First-principles data

Compound, Symmetry, Method, Result
tetragonal As4 Be1 Sn2 Zn1, "I-4, #82", r2SCAN, powder d 77.2 pm/V; largest d with pump and harmonic polarised alike 105 pm/V; Miller ratio 0.052 pm/V
orthorhombic In2 S3, "Imm2, #44", r2SCAN, powder d 20.4 pm/V; largest d with pump and harmonic polarised alike 32.1 pm/V; Miller ratio 0.209 pm/V
orthorhombic O7 Sc3 V1, "C222_1, #20", r2SCAN, powder d 2.06 pm/V; largest d with pump and harmonic polarised alike 2.82 pm/V; Miller ratio 0.019 pm/V
tetragonal Mg2 N4 W1 Zn1, "I-42m, #121", r2SCAN, powder d 6.51 pm/V; largest d with pump and harmonic polarised alike 8.90 pm/V; Miller ratio 0.087 pm/V
tetragonal Ag1 Mg1 O4 P1, "I-4, #82", r2SCAN, powder d 0.79 pm/V; largest d with pump and harmonic polarised alike 1.08 pm/V; Miller ratio 0.181 pm/V
CaTa4O11, P6322, r2SCAN, powder d 0.00 pm/V; largest d with pump and harmonic polarised alike 0.00 pm/V
6H-SiC, "P6_3mc, #186", r2SCAN, powder d 6.06 pm/V; largest d with pump and harmonic polarised alike 10.5 pm/V; Miller ratio 0.034 pm/V
monoclinic NaZn(CO3)(OH), "Pc, #7", r2SCAN, powder d 1.26 pm/V; largest d with pump and harmonic polarised alike 1.89 pm/V; Miller ratio 0.320 pm/V
tetragonal Ga1 La1 O4 Sr1, "I4mm, #107", r2SCAN, powder d 1.78 pm/V; largest d with pump and harmonic polarised alike 1.89 pm/V; Miller ratio 0.054 pm/V
orthorhombic As1 Bi1 S3, "Pnma, #62", r2SCAN+rVV10, powder d 0.00 pm/V; largest d with pump and harmonic polarised alike 0.00 pm/V
orthorhombic Ba1 Ga1 N1 O1, "Pca2_1, #29", r2SCAN, powder d 3.60 pm/V; largest d with pump and harmonic polarised alike 7.83 pm/V; Miller ratio 0.072 pm/V
CAs2O5, P1, r2SCAN, powder d 2.63 pm/V; largest d with pump and harmonic polarised alike 5.38 pm/V; Miller ratio 0.221 pm/V
orthorhombic O7 Ti2 Y2, "Cmc2_1, #36", r2SCAN, powder d 5.98 pm/V; largest d with pump and harmonic polarised alike 10.2 pm/V; Miller ratio 0.108 pm/V
tetragonal Mg1 N4 W1 Zn2, "I-42m, #121", r2SCAN, powder d 13.2 pm/V; largest d with pump and harmonic polarised alike 18.0 pm/V; Miller ratio 0.115 pm/V
orthorhombic SiP, Cmc21, r2SCAN, powder d 3.12 pm/V; largest d with pump and harmonic polarised alike 3.96 pm/V; Miller ratio 0.008 pm/V
orthorhombic F2 N1 P1, "Cmc2_1, #36", r2SCAN, powder d 0.91 pm/V; largest d with pump and harmonic polarised alike 2.15 pm/V; Miller ratio 0.425 pm/V
Cu2B2SeS3, C2, r2SCAN, powder d 8.80 pm/V; largest d with pump and harmonic polarised alike 14.4 pm/V; Miller ratio 0.025 pm/V
chalcopyrite CuAlTe2, -, r2SCAN, powder d 29.4 pm/V; largest d with pump and harmonic polarised alike 40.1 pm/V; Miller ratio 0.067 pm/V
BaSrCaMoO6, F-43m, r2SCAN, powder d 0.45 pm/V; largest d with pump and harmonic polarised alike 0.61 pm/V; refractive index 2.09; Miller ratio 0.012 pm/V
MgZnSi2P4, I-4, r2SCAN, powder d 41.0 pm/V; largest d with pump and harmonic polarised alike 56.1 pm/V; Miller ratio 0.093 pm/V
LiHgPO4, P-421m, r2SCAN, powder d 2.03 pm/V; largest d with pump and harmonic polarised alike 2.77 pm/V; Miller ratio 0.164 pm/V
rhombohedral Cu4 P10 Sn1, "R3m, #160", r2SCAN, powder d 96.9 pm/V; largest d with pump and harmonic polarised alike 137 pm/V; Miller ratio 0.041 pm/V
tetragonal ordered Mg0.5Zn0.5Se, "I-42d, #122", r2SCAN, powder d 8.30 pm/V; largest d with pump and harmonic polarised alike 11.3 pm/V; Miller ratio 0.114 pm/V
cubic CsMgPO4·6H2O, -, r2SCAN, powder d 0.83 pm/V; largest d with pump and harmonic polarised alike 1.14 pm/V; refractive index 1.50; Miller ratio 0.426 pm/V